Calculated properties

Within r2SCAN+SOC, Ti2MoGe6 (C222) (+1% biaxial strain in the (001) plane, other dimensions held) is found to have a theoretical energy gap of 0.0 eV. Within HSE06, NaZnFe2(PO4)3 (P212121) is found to have a theoretical energy gap of 4.0 eV.